Computed values

At the r2SCAN+rVV10 level, Sr3AlP3 [Pnma] shows a G-modulus of 30.1 GPa, a Young modulus of 74.7 GPa, a Poisson ratio (ν) of 0.24, a ρ_calc of 3.48 g/cm^3, a B of 47.2 GPa and an A^U of 0.21.
At the GFN1-xTB (tight binding) level, orthorhombic TaW3Se8 [No. 44] (+0.5% [100] uniaxial strain) shows a computed energy band gap of 0.00 eV.
At the r2SCAN+rVV10 level, triclinic C5H16CdCl2O9P2 [No. 2] shows a C11 of 29.4 GPa, a C12 of 11.0 GPa, a C13 of 7.8 GPa, a C22 of 34.9 GPa, a C23 of 11.7 GPa and a C33 of 17.1 GPa.
According to r2SCAN meta-GGA, orthorhombic CaCu2O4 [No. 57] has a magnitude of the Cu quadrupole coupling constant of 62.0 MHz and a max. NQR freq. (Cu) of 31.1 MHz.
According to r2SCAN meta-GGA, orthorhombic NaLi2PO4 [No. 62] has a vibrational free energy at 50 K of 86 meV atom⁻¹, a vibrational free energy at 100 K of 85 meV atom⁻¹, a vibrational free energy at 200 K of 78 meV atom⁻¹, a vibrational free energy at 298 K of 65 meV atom⁻¹, a vibrational free energy at 600 K of -7 meV atom⁻¹ and a vibrational free energy at 1000 K of -156 meV atom⁻¹.
At the HSE06+SOC level, holes in anorthite (CaAl2Si2O8) [P-1] (remark: The holes are so heavy that they may hop rather than move in bands, which the calculation assumes) shows a S at carrier concentration 1e+18 cm⁻³ and T = 900 K of 832 μV/K, a S at carrier concentration 1e+19 cm⁻³ and T = 900 K of 633 μV/K, a S at carrier concentration 1e+20 cm⁻³ and T = 900 K of 435 μV/K and a S at carrier concentration 1e+21 cm⁻³ and T = 900 K of 236 μV/K.
At the r2SCAN meta-GGA level, rhombohedral LiCa2NpO6 [No. 146] shows an average Li Bader charge of 0.92 e, an average Ca Bader charge of 1.61 e, an average Np Bader charge of 2.85 e and an average O Bader charge of -1.16 e.
At the r2SCAN+rVV10 level, indium zinc tin hafnium oxide glass (Zn/(In+Zn+Sn+Hf) = 0.27, Sn/(In+Zn+Sn+Hf) = 0.26, Hf/(In+Zn+Sn+Hf) = 0.12) (remark: a learned potential made the glass) shows a volumetric mass density of 6.937 g/cm^3, a Young modulus of 111.784 GPa, an average coordination number of the cations of 5.464, an average bond length of 2.091 Å and an energy of formation from the elements of -1.997 eV per atom.